Simulation summary

Compound & Space group & Theory & r.m.s. velocity on the Fermi surface [10⁵ m/s] & Plasma frequency along the a axis [eV] & Intraband plasma frequency for b-axis polarisation [eV] & ω$_p$,c [eV] \\
\hline
Li2Pt3Ge & P4332 & r²SCAN & 5.08 & 3.72 & 3.72 & 3.72 \\